Calculated properties

Q: What does r²SCAN give for ZnZr2Si2 in C2/m?
A: The mean Bader charge (Zr) is 1.35 e, the mean Bader charge (Zn) is -0.38 e and the mean Bader charge (Si) is -1.16 e.

Q: What does r²SCAN give for ZrHfCN in R3m?
A: The elastic constant (C11) is 508 GPa, the elastic constant (C12) is 124 GPa, the elastic constant (C13) is 138 GPa, the elastic constant (C33) is 482 GPa, the elastic constant (C44) is 195 GPa and the elastic constant (C14) is 12.6 GPa.

Q: What does r2SCAN+rVV10 and HSE06 give for V2P4S13 in P-1?
A: The static dielectric constant is 6.8.

Q: What does r²SCAN give for NiCoLa2C in P4/mmm?
A: The interband ε2 (0.5 eV) is 31, the interband ε2 (0.75 eV) is 29, the interband ε2 (1 eV) is 26, the interband ε2 (1.25 eV) is 33, the interband ε2 (1.5 eV) is 25 and the interband ε2 (2 eV) is 20.

Task: estimate the HSE06 result for TaTi2MoP4 in Pmm2.
Answer: volume 15.0 Å³/atom

Task: estimate the HSE06 result for GaFrS2 in C2/c.
Answer: lattice constant a 7.692 Å, lattice constant b 12.60 Å, lattice constant c 5.950 Å, density 4.447 g/cm³, mean distance to the nearest neighbour 2.659 Å and β of the conventional cell 112.4 °

Task: estimate the r²SCAN result for NaRbS in P4/nmm.
Answer: formation energy -1.28 eV/atom

Task: estimate the HSE06 result for double perovskite GdSr2SbO6.
Answer: electronic permittivity 3.63, refractive index 1.90, birefringence 0.008, reflectance below the gap 0.097 and electronic polarisability 16.0 Å³ per formula unit

Q: What does r²SCAN give for YAlWO6 in P-31c?
A: The rms displacement at 298 K (O, c) is 0.079 Å and the rms displacement at 298 K (O, perpendicular to c) is 0.075 Å.

Q: What does PBEsol give for Sn4PbMgSe6 in P2/m?
A: The lowest optical phonon at the zone centre (negative if imaginary) is 36.44 cm⁻¹.

Q: What does r²SCAN give for ScBaB12 in Fm-3m?
A: The unscreened plasma energy of free electrons is 3.25 eV, the lowest plasmon is 1.17 eV, the interband onset is 0.41 eV, the width of clear window above plasmon is 0.00 eV, the sunlight absorbed by an opaque piece is 66 % and the daylight through a 10 nm film is 45 %.

Q: What does HSE06 give for TiGeF6 in P-1?
A: The computed least direct gap is 4.80 eV and the computed band gap with spin-orbit coupling is 4.76 eV.

Task: estimate the r2SCAN + SOC result for GaAuBa in P213 (remark: The undoped crystal's own electrons and holes change the coefficient by 10 μV/K or more up to 10²¹ per cm³ at 300 K, up to 10²¹ at 600 K and up to 10²¹ at 900 K, and the second set's often at heavier doping and lower temperature too. Those values hang on the overlap, and on giving electrons and holes the same relaxation time. r2SCAN can close a real gap. HSE06 gives these bands no gap).
Answer: undoped conductivity over relaxation time (300 K) 68 ×10¹⁸ per Ω m s, undoped conductivity over relaxation time (600 K) 69 ×10¹⁸ per Ω m s and undoped conductivity over relaxation time (900 K) 71 ×10¹⁸ per Ω m s

Task: estimate the r2SCAN+rVV10 result for rhombohedral NaInSe2(10-14)/cubic Ge(110), coincidence cell 2.
Answer: work of separation 0.709 J/m², shortest distance across 2.52 Å and interface dipole -0.955 eV

Task: estimate the r²SCAN result for AuMn2Ge2 in Pmma.
Answer: electrons per atom (filled shells, Mn 3d) 5.7, band centre from the Fermi level (filled shells, Mn 3d) -2.93 eV, electrons per atom (filled shells, Au 5d) 9.6, band centre from the Fermi level (filled shells, Au 5d) -5.15 eV, electrons per atom (filled shells, Ge 4s) 1.6 and band centre from the Fermi level (filled shells, Ge 4s) -8.90 eV

Q: What does RPA+ on HSE06's orbitals give for K hopping between interstitial positions in GaAs (zinc-blende, q=+1)?
A: The migration barrier (in all three dimensions) is 1.33 eV.